Simulation summary

Task: estimate the r2SCAN with HSE06 band edges result for S on O's site in CsOH [Pnma] (in the growth that favours it most) (remark: further charges may be stable).
Answer: formation energy at the VBM for charge state +2 -1.98 eV, formation energy at the VBM for charge state +1 -0.53 eV and formation energy at the VBM for charge state 0 0.87 eV

Q: What does r2SCAN with HSE06 band edges give for nitrogen incorporated on the sulfur sublattice in ordered Ge₀.₅Si₀.₅S₂ [I4̄] (in the growth that favours it most)?
A: The formation energy at the VBM for charge state +1 is 2.65 eV, the formation energy at the VBM for charge state 0 is 2.96 eV and the formation energy at the VBM for charge state -1 is 4.15 eV.

Q: What does r2SCAN with HSE06 band edges give for a copper antisite on the scandium site in SrCuScS₃ (strontium copper scandium sulfide) [Cmcm] (in the growth that favours it most) (remark: further charges may be stable)?
A: The formation energy at the VBM for charge state 0 is 1.94 eV, the formation energy at the VBM for charge state -1 is 1.94 eV and the formation energy at the VBM for charge state -2 is 2.72 eV.

Task: estimate the r2SCAN with HSE06 band edges result for magnesium incorporated on the bismuth sublattice in Bi₂Se₃O₉ [P2₁/c] (site 4e at 0.33 0.13 0.69, in the growth that favours it most).
Answer: formation energy at the VBM for charge state -1 3.01 eV

Q: What does r2SCAN+rVV10 with HSE06 band edges give for nickel incorporated on the tungsten sublattice in 2H-WS₂ [P6₃/mmc] (in the growth that favours it most)?
A: The formation energy at the VBM for charge state +2 is 3.49 eV, the formation energy at the VBM for charge state +1 is 2.87 eV, the formation energy at the VBM for charge state 0 is 2.91 eV, the formation energy at the VBM for charge state -1 is 3.60 eV, the formation energy at the VBM for charge state -2 is 5.01 eV and the formation energy at the VBM for charge state -3 is 6.79 eV.

Task: estimate the r2SCAN+rVV10 with HSE06 band edges result for a selenium vacancy in β-SnSe [Cmcm] (in the growth that favours it most) (remark: further charges may be stable; By its imaginary polar vibration the perfect crystal would distort at 0 K, and these numbers are for the undistorted form).
Answer: formation energy at the VBM for charge state +1 1.23 eV and formation energy at the VBM for charge state 0 1.26 eV

Q: What does r2SCAN+rVV10 with HSE06 band edges give for copper at an interstitial site in SiS2-type BeI₂ (in equilibrium with the phases into which the crystal would decompose)?
A: The formation energy at the VBM for charge state +1 is -0.13 eV, the formation energy at the VBM for charge state 0 is 3.24 eV, the formation energy at the VBM for charge state -1 is 5.94 eV and the formation energy at the VBM for charge state -2 is 10.95 eV.

Q: What does r2SCAN with HSE06 band edges give for an oxygen vacancy in Al₂Ga₂As₂O₉ [Pbam] (site 2c at 0 0.5 0, in the growth that favours it most)?
A: The formation energy at the VBM for charge state 0 is 1.75 eV, the formation energy at the VBM for charge state -1 is 6.06 eV and the formation energy at the VBM for charge state -2 is 10.55 eV.

Q: What does r2SCAN with HSE06 band edges give for a hafnium vacancy in Sr₂Hf₃O₈ (strontium hafnium oxide) [C2/m] (site 4h at 0 0.26 0.5, in the growth that favours it most)?
A: The formation energy at the VBM for charge state +3 is 3.19 eV, the formation energy at the VBM for charge state +2 is 3.80 eV, the formation energy at the VBM for charge state +1 is 4.98 eV, the formation energy at the VBM for charge state 0 is 6.29 eV and the formation energy at the VBM for charge state -1 is 7.79 eV.

Q: What does r2SCAN with HSE06 band edges give for carbon incorporated on the oxygen sublattice in Sr₂GeO₄ [Pna2₁] (site 4a at 0.14 0.33 0.61, in the growth that favours it most)?
A: The formation energy at the VBM for charge state +4 is -6.24 eV, the formation energy at the VBM for charge state +3 is -3.94 eV, the formation energy at the VBM for charge state +1 is 0.93 eV, the formation energy at the VBM for charge state -1 is 7.81 eV and the formation energy at the VBM for charge state -2 is 11.84 eV.

Q: What does r2SCAN with HSE06 band edges give for oxygen incorporated on the arsenic sublattice in zinc blende AlAs [F4̄3m] (in the growth that favours it most)?
A: The formation energy at the VBM for charge state 0 is 3.06 eV and the formation energy at the VBM for charge state -1 is 4.57 eV.

Q: What does r2SCAN+rVV10 with HSE06 band edges give for a zinc interstitial in ZnTe (zinc telluride) [P6₃mc] (in the growth that favours it most) (remark: further charges may be stable)?
A: The formation energy at the VBM for charge state +2 is 0.18 eV, the formation energy at the VBM for charge state +1 is 1.02 eV and the formation energy at the VBM for charge state 0 is 2.04 eV.

Task: estimate the r2SCAN with HSE06 band edges result for sulfur incorporated on the oxygen sublattice in beta-SbO₂ [C2/c] (site 8f at 0.19 0.45 0.68, in the growth that favours it most).
Answer: formation energy at the VBM for charge state +4 -0.06 eV, formation energy at the VBM for charge state +3 0.14 eV, formation energy at the VBM for charge state +2 0.43 eV, formation energy at the VBM for charge state +1 0.81 eV, formation energy at the VBM for charge state 0 1.82 eV and formation energy at the VBM for charge state -1 5.73 eV

Q: What does r2SCAN+rVV10 with HSE06 band edges give for a selenium vacancy in BaAsSe₃ [P2₁/c] (site 4e at 0.36 0.5 0.27, in the growth that favours it most) (remark: further charges may be stable)?
A: The formation energy at the VBM for charge state +2 is 0.42 eV, the formation energy at the VBM for charge state +1 is 0.38 eV and the formation energy at the VBM for charge state 0 is 0.62 eV.

Q: What does r2SCAN with HSE06 band edges give for magnesium incorporated on the indium sublattice in Bi₃In₅S₁₂ (bismuth indium sulfide) [C2/m] (site 2c at 0 0 0.5, in the growth that favours it most) (remark: further charges may be stable)?
A: The formation energy at the VBM for charge state +1 is 0.96 eV and the formation energy at the VBM for charge state -1 is 1.17 eV.